DFT results

Crystal & Space group & System & Functional & Remark & Result \\
\hline
MgTi2Co3 & P4/mmm & - & DFT (r2SCAN) & - & V$_{zz}$(Mg) -0.48 ×10²¹ V/m²; electric field gradient asymmetry η at the magnesium nucleus 0.00; Mg quadrupolar coupling magnitude 2.32 MHz; highest ν$_{NQR}$(Mg) 0.697 MHz; V$_{zz}$(Ti) 0.87 ×10²¹ V/m²; electric field gradient asymmetry η at the titanium nucleus 0.00 \\
Mo$_2$ZrS$_3$Te$_3$ & P3m1 & - & PBEsol+DMFT & - & theoretical E$_{gap}$ 0.00 eV \\
YZrNi4 & F-43m & - & DFT (r2SCAN) & - & N_4d(E$_F$) of Y in states/(eV·Y atom) 0.63; N_4d(E$_F$) of Zr in states/(eV·Zr atom) 0.82; N_3d(E$_F$) of Ni in states/(eV·Ni atom) 0.50 \\
amorphous Ni81Zr19 & - & - & DFT (r2SCAN) & a learned potential made the glass & mass density 8.58 g/cm^3 \\
wurtz-kesterite Li$_2$ZnSnSe$_4$ & - & point defect Sb$_{\mathrm{Sn}}$ & r2SCAN with HSE06 band edges & - & transition level ε(+/0) measured from the VBM 1.32 eV; donor ionization energy (+/0) 1.26 eV; acceptor ionization energy (0/-) 1.86 eV; transition level ε(0/-) measured down from the CBM 0.72 eV \\
intermetallic V$_{15}$Mn & Cmmm & - & DFT (r2SCAN) & - & Mn atomic magnetic moment μ(Mn) -1.83 Bohr magnetons \\
nickel rhodium selenide (NiRh$_2$Se$_4$) & C2/m & - & PBEsol+DMFT at 600 K with a fixed double counting & - & percentage of magnetic-ion-derived states at the poorer edge of the DMFT gap E$_g$, reported as 0 if E$_g$ is zero or set by a wide band 0.00 % \\
platinum germanide (Pt$_3$Ge$_2$) & Pnma & - & DFT (r2SCAN) & - & root-mean-square displacement of platinum atoms along a at 298 K 0.077 Å; root mean square displacement (RMSD) of Pt along the crystallographic b axis at 298 K 0.074 Å; rms vibrational amplitude of platinum in the c direction at 298 K 0.099 Å; root-mean-square displacement of germanium atoms along a at 298 K 0.089 Å; root mean square displacement (RMSD) of Ge along the crystallographic b axis at 298 K 0.079 Å; rms vibrational amplitude of germanium in the c direction at 298 K 0.079 Å \\
yttrium aluminum germanide (Y$_3$Al$_2$Ge$_4$) & C2/m & - & DFT (r2SCAN) & - & electron occupation of the 4p subshell per germanium atom 3.1; occupied Ge 4p band center relative to the Fermi level -2.95 eV \\
intermetallic MnRu & P4/mmm & - & PBEsol+SOC & - & electronic DOS in a window of about ±0.4 eV centered on the Fermi energy 1.153 states/eV per atom; maximum local spin moment 1.630 Bohr magnetons; largest single-atom μ$_{orb}$ (magnitude) 0.012 Bohr magnetons \\
Zr3CoIr & C2/m & - & DFT (r2SCAN) & - & density of states at the Fermi level 0.86 per eV per atom \\
C$_{20}$H$_{14}$BrClN$_2$O$_2$ & P$\bar{1}$ & - & r2SCAN+rVV10 & - & density-of-states mass of conduction electrons 13 m_0; N$_C$ (300 K) 1.2e+21 cm⁻³; energy offset of the second conduction band from the first 0.00 eV; hole mass 32 m_0; m$_{dh}$* 11 m_0; valence band effective density of states N$_v$ at 300 K 9.2e+20 cm⁻³ \\
palladium copper telluride (Pd$_8$Cu$_2$Te) & C2/m & - & DFT (r2SCAN) & - & d$_{NN}$(Pd–Cu) 2.54 Å; d$_{NN}$(Pd–Te) 2.67 Å \\
Ba$_2$ZnSc(BO$_3$)$_3$ & P$\bar{1}$ & - & DFT (r2SCAN) & - & average QTAIM charge of Ba 1.65 e; average QTAIM charge of Zn 1.33 e; average QTAIM charge of Sc 2.15 e; average QTAIM charge of B 2.40 e; average QTAIM charge of O -1.55 e \\
defect chalcopyrite MnGa$_2$S$_4$ & - & (001)-plane biaxial strain: +3%, cell clamped out of plane & SevenNet-0 (machine-learned potential) & without LO-TO splitting & top zone-centre optical mode 309 1/cm \\
lanthanum cobalt boride (LaCo$_2$B$_2$) & I4/mmm & - & DFT (r2SCAN) & - & Tc with μ* = 0.10 0.32 K; Tc with μ* = 0.16 0.00 K \\